Computed values

## ZrH4 (space group Cmcm)
rev-vdW-DF2 results
cell volume (Z = 4): 199.9 Å³

## La2Cu2O5 (space group Pnma)
r2SCAN+U results
volume of the unit cell (Z = 8): 926.6 Å³

## ordered Hf0.5Ti0.5O2 (space group No. 7)
PBEsol results
unit-cell volume (12 atoms): 126.4 Å³

## BaNiO2 (space group Cmcm)
rigid-ion Morse (force field) results
remark: doubtful: it relaxed to a cell whose proportions differ from the given one's by over 8%
cell volume: 275.1 Å³
number of formula units Z: 4

## Ga3B5N7P (space group No. 156)
SG4 results
cell volume V: 136.5 Å³
number of formula units Z: 1
volume per atom: 8.531 Å³

## HfSi5N8 (space group No. 82)
PBE+rVV10L results
volume of the unit cell: 297.1 Å³
number of formula units Z: 2

## HfFe2Pd9 (space group P-3m1)
optPBE-vdW results
remark: not the ground state
conventional cell volume (12 atoms): 184.6 Å³

## La2Y3Ir2 (space group C2/m)
r²SCAN results
cell volume (14 atoms): 398.6 Å³
volume per atom: 28.47 Å³

## BaGeV2O8 (space group No. 164)
PBEsol results
unit cell volume: 179.1 Å³
number of atoms in the cell: 12

## Ga3AlNSb2As (space group Pm)
r²SCAN results
volume of the conventional unit cell (8 atoms): 174.1 Å³
volume per atom: 21.76 Å³

## Ti2Ga (space group No. 194)
PBEsol results
unit cell volume (6 atoms): 93.78 Å³

## Ag3Ga2Al (space group No. 59)
r²SCAN results
volume of the unit cell (12 atoms): 200.6 Å³
volume per atom: 16.72 Å³

## Sr6Mg23Zn (space group No. 225)
r²SCAN results
unit-cell volume: 3342 Å³
number of atoms in the cell: 120
volume per atom: 27.85 Å³

## YFeGe2 (space group No. 166)
MACE-MPA-0 (machine-learned potential) results
remark: not the ground state
unit cell volume (hexagonal axes): 214.6 Å³
number of formula units Z: 3
volume per atom: 17.89 Å³

## LaPbO2Cl (space group No. 11)
r2SCAN+rVV10 results
volume of the unit cell (10 atoms): 221.6 Å³

## In2Al2N3P (space group Cm)
r2SCAN+D3(BJ)-ATM results
unit cell volume (Z = 2): 239.7 Å³
volume per atom: 14.98 Å³

## AuScBrI3 (space group No. 1)
rVV10 results
volume of the unit cell (Z = 1): 230.1 Å³

## K2PtH4 (space group No. 139)
MS2 results
cell volume V: 255.2 Å³
number of atoms in the cell: 14

## HfTiGaSi2 (space group No. 8)
r²SCAN results
volume of the unit cell (10 atoms): 158.8 Å³

## Rb2Cd2F4BrCl (space group No. 107)
MS-PBEl results
cell volume: 510.4 Å³
number of formula units Z: 2

## thallium trifluoride (space group No. 62)
r²SCAN results
unit cell volume (16 atoms): 200.3 Å³

## lithium periodate (space group No. 14)
r²SCAN results
unit cell volume (Z = 2): 133.3 Å³

## CsMg2GaSe4 (space group No. 121)
r²SCAN results
cell volume V (16 atoms): 459.8 Å³
volume per atom: 28.74 Å³

## NbFeNi2 (space group No. 123)
PET-OMat-S (machine-learned potential) results
conventional cell volume (Z = 1): 49.54 Å³